Simulation summary

| crystal | symmetry | case | theory | result |
|---|---|---|---|---|
| BaTi4O9 | Pmmn | electrons | HSE06 with spin–orbit coupling | thermopower at 300 K for a doping level of 1e+18 cm⁻³ -609 μV/K; thermopower at 300 K for a doping level of 1e+19 cm⁻³ -411 μV/K; thermopower at 300 K for a doping level of 1e+20 cm⁻³ -221 μV/K; thermopower at 300 K for a doping level of 1e+21 cm⁻³ -75 μV/K |
| VCoPt | Cmcm | - | r²SCAN with spin–orbit coupling | magnetic anisotropy energy density 8.26 MJ/m³; MAE 1.0 meV per magnetic atom |
| La₃Cr₂N₆ | I4/mmm | spin-paired calculation | PBEsol | atomic volume 13.0 A^3/atom |
| Zn₅NiO₆ | C2/m | - | r2SCAN | atomic volume 9.6 A^3/atom |